r²SCAN predicts that ZrP2 (Pnma) has a volume of the conventional unit cell of 202.1 Å³, a number of atoms in the cell of 12 and a volume per atom of 16.84 Å³. r²SCAN gives Zn2SbBr (R-3m) a volume of the conventional unit cell (hexagonal axes) of 283.5 Å³ and a number of atoms in the cell of 12.